orthorhombic Ta4CoC2 (space group Cmcm, No. 63) was studied in r²SCAN, where its G-modulus equals 137 GPa, its modulus of elasticity equals 352 GPa, its Poisson's ratio (μ) equals 0.28, its ρ equals 14.5 g/cm^3, its bulk modulus equals 268 GPa and its universal anisotropic index equals 0.30.

Within r²SCAN, monoclinic La8PtIn2 (space group C2/m, No. 12) is found to have a G-modulus of 15.6 GPa, a modulus of elasticity of 41.6 GPa, a Poisson's ratio (μ) of 0.34, a ρ of 7.24 g/cm^3, a bulk modulus of 42.4 GPa and a universal anisotropic index of 0.68.

Within r²SCAN, orthorhombic Pd5Cu3 (space group Cmmm, No. 65) is found to have a G-modulus of 49.8 GPa, a modulus of elasticity of 136 GPa, a Poisson's ratio (μ) of 0.37, a ρ of 10.9 g/cm^3, a bulk modulus of 176 GPa and a universal anisotropic index of 1.9.

Within r2SCAN+rVV10, Au2BiSb (space group Pmmn) is found to have a G-modulus of 21.1 GPa, a modulus of elasticity of 58.9 GPa, a Poisson's ratio (μ) of 0.40, a ρ of 12.4 g/cm^3, a bulk modulus of 95.7 GPa and a universal anisotropic index of 0.89.

Within r²SCAN, tetragonal Th2SbN2 (space group I4/mmm, No. 139) is found to have a G-modulus of 38 GPa and a modulus of elasticity of 97 GPa.

Within r²SCAN, orthorhombic La6InSi2 (space group Immm, No. 71) is found to have a G-modulus of 20.8 GPa, a modulus of elasticity of 53.6 GPa, a Poisson's ratio (μ) of 0.29, a ρ of 5.88 g/cm^3, a bulk modulus of 41.6 GPa and a universal anisotropic index of 0.18.

Within r²SCAN, orthorhombic K2BiMoO4(PO4) (space group Ibca, No. 73) is found to have a G-modulus of 19.3 GPa, a modulus of elasticity of 51.8 GPa, a Poisson's ratio (μ) of 0.34, a ρ of 4.15 g/cm^3, a bulk modulus of 52.3 GPa and a universal anisotropic index of 2.6.

orthorhombic iron diarsenide (space group Pnnm, No. 58) was studied in r²SCAN, where its G-modulus equals 127 GPa, its modulus of elasticity equals 297 GPa, its Poisson's ratio (μ) equals 0.17, its ρ equals 7.59 g/cm^3, its bulk modulus equals 149 GPa and its universal anisotropic index equals 0.41. Experimentally, it has a density of 7.38 g/cm³.

orthorhombic InSn2Te3 (space group Immm, No. 71) was studied in r2SCAN+rVV10, where its G-modulus equals 21.6 GPa, its modulus of elasticity equals 56.2 GPa, its Poisson's ratio (μ) equals 0.30, its ρ equals 6.57 g/cm^3, its bulk modulus equals 46.2 GPa and its universal anisotropic index equals 2.3.

tetragonal NaZnAs (space group P4/nmm, No. 129) was studied in r²SCAN, where its G-modulus equals 25.5 GPa, its modulus of elasticity equals 64.0 GPa, its Poisson's ratio (μ) equals 0.26, its ρ equals 4.48 g/cm^3, its bulk modulus equals 43.2 GPa and its universal anisotropic index equals 0.72.

Within r2SCAN+rVV10, orthorhombic potassium tetrachlorogallate (space group Pnna, No. 52) is found to have a G-modulus of 6.8 GPa, a modulus of elasticity of 17.7 GPa, a Poisson's ratio (μ) of 0.30, a ρ of 2.50 g/cm^3, a bulk modulus of 14.0 GPa and a universal anisotropic index of 1.5.

Within r2SCAN+U, serrabrancaite (MnPO4·H2O) is found to have a G-modulus of 40.3 GPa, a modulus of elasticity of 102 GPa, a Poisson's ratio (μ) of 0.26, a ρ of 3.13 g/cm^3, a bulk modulus of 64.6 GPa and a universal anisotropic index of 0.94.

Within r²SCAN, orthorhombic HfGaGe (space group Cmcm, No. 63) is found to have a G-modulus of 76 GPa and a modulus of elasticity of 188 GPa.

Within r²SCAN, Fe5Co24 (space group I-43m) is found to have a G-modulus of 70.9 GPa, a modulus of elasticity of 191 GPa, a Poisson's ratio (μ) of 0.35, a ρ of 8.80 g/cm^3, a bulk modulus of 210 GPa and a universal anisotropic index of 0.37.

monoclinic aluminium orthophosphate (space group Cc, No. 9) was studied in r²SCAN, where its G-modulus equals 17 GPa and its modulus of elasticity equals 45 GPa. Measurements on AlPO4 (berlinite, P3121) find a shear modulus of 33 GPa (298 K, isotropic average, constant electric field).

LiScNiSn (space group F-43m) was studied in r²SCAN, where its G-modulus equals 71.3 GPa, its modulus of elasticity equals 172 GPa, its Poisson's ratio (μ) equals 0.21, its ρ equals 6.12 g/cm^3, its bulk modulus equals 98.7 GPa and its universal anisotropic index equals 0.28.